Computed values

Crystal  Space group  System  Theory  Result
GdPdTl  #189  (101̄0) face, 6.7 Å thick film  HISS  DOS near EF (about ±0.2 eV) 0.627 states/eV per atom; spin polarisation of the electronic states near the Fermi level 25.29 %; maximum local spin moment 7.306 μB
NbFe₃Ni₁₂  #123  -  r2SCAN  magnetic polarization (J = μ_0M) from r2SCAN 0.00 T
Be₄CdSe₅  #156  -  GFN1-xTB (tight binding)  VRH shear modulus G 41.29 GPa; Hill-averaged Young's modulus 104.2 GPa; elastic stiffness c11 137.0 GPa; elastic stiffness c12 42.04 GPa; elastic stiffness c13 33.87 GPa; elastic stiffness c33 161.9 GPa
NbV5Mo4  P4/mmm  -  r2SCAN  per-atom electron population of the occupied Nb(4d) states 4.4; Nb 4d-band center vs. EF (occupied states) -1.84 eV; per-atom electron population of the occupied V(3d) states 3.9; V 3d-band center vs. EF (occupied states) -1.53 eV; per-atom electron population of the occupied Mo(4d) states 5.4; Mo 4d-band center vs. EF (occupied states) -2.12 eV
LiNbO₂  #187  neutral Nb monovacancy (VNb), Nb-rich conditions  r2SCAN  formation energy E_f 3.4 eV
MgIr2Ge  Cmcm  -  r2SCAN  V/N 15 A^3/atom
Ti₁₁Ni₄  #136  -  r2SCAN  V/N 15 A^3/atom
P4/nmm ZrSiSe(001)/I4/mmm ZrH₂(101) stack  -  -  r2SCAN+rVV10  interface separation energy 0.91 J/m^2; shortest interatomic distance across the interface 2.66 angstrom; contact potential Vc 1.08 eV